Calculated properties

Formula  Symmetry  System  Theory  Result
Mn4Nb2O9  P-3c1  at 600 kelvin  r2SCAN+U  frequency below which heat is carried in 100 nm grains (50%) 71 cm-1; frequency below which heat is carried in 100 nm grains (90%) 199 cm-1
RbBe2F5  C2  at 300 kelvin  r²SCAN  frequency below which heat is carried in 100 nm grains (90%) 500 cm-1
Mg3SiO4F2  Pnma  at 600 kelvin  r²SCAN  frequency below which heat is carried in 100 nm grains (50%) 109 cm-1; frequency below which heat is carried in 100 nm grains (90%) 276 cm-1
Gd2NBr3  P-1  at 300 kelvin  r2SCAN+rVV10  frequency below which heat is carried in 100 nm grains (50%) 31 cm-1; frequency below which heat is carried in 100 nm grains (90%) 450 cm-1
P2Se  P2_1/m  at 600 kelvin  r2SCAN+rVV10  frequency below which heat is carried in 100 nm grains (50%) 85 cm-1; frequency below which heat is carried in 100 nm grains (90%) 211 cm-1
Mg2NF  I4_1/amd  at 300 kelvin  r²SCAN  frequency below which heat is carried in 100 nm grains (50%) 166 cm-1; frequency below which heat is carried in 100 nm grains (90%) 357 cm-1
hexagonal La2O2S  -  at 300 kelvin  r²SCAN  frequency below which heat is carried in 100 nm grains (50%) 82 cm-1; frequency below which heat is carried in 100 nm grains (90%) 159 cm-1
Mg14ZnCoO16  P4/mmm  at 600 kelvin  r2SCAN+U  frequency below which heat is carried in 100 nm grains (50%) 169 cm-1; frequency below which heat is carried in 100 nm grains (90%) 441 cm-1
CuNiV4O12  C2  at 300 kelvin  r2SCAN+U  frequency below which heat is carried in 100 nm grains (50%) 68 cm-1; frequency below which heat is carried in 100 nm grains (90%) 411 cm-1
alpha-AgSbS2  C2/c  at 300 kelvin  r²SCAN  frequency below which heat is carried in 100 nm grains (50%) 26 cm-1; frequency below which heat is carried in 100 nm grains (90%) 103 cm-1
BaZnP2O7  P-1  at 600 kelvin  r²SCAN  frequency below which heat is carried in 100 nm grains (50%) 56 cm-1; frequency below which heat is carried in 100 nm grains (90%) 928 cm-1
CuIn3Sb2Te2  P-4m2  at 600 kelvin  r2SCAN+rVV10  frequency below which heat is carried in 100 nm grains (50%) 39 cm-1; frequency below which heat is carried in 100 nm grains (90%) 83 cm-1